Q: What does DD-RSH-CAM give for F on S's site in Nd10S19 [P42/n] (site 8g at 0.05 0.15 0.56) (remark: 4f levels left out)?
A: The transition level above valence band (+1/0) is 1.30 eV and the transition level below conduction band (+1/0) is 0.02 eV.

Q: What does r2SCAN with HSE06 band edges give for a vacancy on the indium sublattice (V_In) in hexagonal indium nitride?
A: The transition level above valence band (+2/+1) is 0.58 eV, the transition level below conduction band (+2/+1) is 0.09 eV, the transition level above valence band (+1/0) is 0.67 eV and the transition level below conduction band (+1/0) is 0.00 eV.